First-principles data

formula; symmetry; functional; remark; result
wurtz-stannite Li2CdSiS4; -; r2SCAN with HSE06 band edges; -; "p type limit above valence band 0.96 eV; n type limit below conduction band 1.06 eV"
Ba6SrZr(BO3)6; R-3; r2SCAN with HSE06 band edges; -; "p type limit above valence band 1.36 eV; n type limit below conduction band 1.38 eV"
Ca2MgAs2; No. 36; r2SCAN+rVV10 with HSE06 band edges; -; "p type limit above valence band 0.31 eV; n type limit below conduction band -0.15 eV"
Ag2GaBS4; I-4; r2SCAN with HSE06 band edges; -; "p type limit above valence band -0.14 eV; n type limit below conduction band 1.45 eV"
KCuZrS3; Cmcm; r2SCAN with HSE06 band edges; only lower bounds; "p type limit above valence band -0.55 eV; n type limit below conduction band -0.14 eV"
zincblende InP; -; r2SCAN+rVV10 with HSE06 band edges; -; "p type limit above valence band -0.44 eV; n type limit below conduction band -0.85 eV"
zincite (ZnO); -; r2SCAN with HSE06 band edges; -; "p type limit above valence band 0.03 eV; n type limit below conduction band -1.87 eV"
Ba2GeP2; No. 14; r2SCAN+rVV10 with HSE06 band edges; -; "p type limit above valence band -0.16 eV; n type limit below conduction band -0.50 eV"
fergusonite LuNbO4; No. 15; r2SCAN with HSE06 band edges; only lower bounds; p type limit above valence band 1.34 eV
La3CuO2S3; No. 62; r2SCAN with HSE06 band edges; -; "p type limit above valence band -0.45 eV; n type limit below conduction band 0.42 eV"
antifluorite K2Te; -; r2SCAN+rVV10 with HSE06 band edges; -; "p type limit above valence band 0.86 eV; n type limit below conduction band -0.80 eV"
Sr2GeO4; Fddd; r2SCAN with HSE06 band edges; -; "p type limit above valence band 0.88 eV; n type limit below conduction band 0.29 eV"
C3H3InO6; No. 173; r2SCAN+rVV10 with HSE06 band edges; only lower bounds; p type limit above valence band 2.15 eV
zinc-blende BP; F-43m; r2SCAN with HSE06 band edges; -; "p type limit above valence band -0.94 eV; n type limit below conduction band -1.01 eV"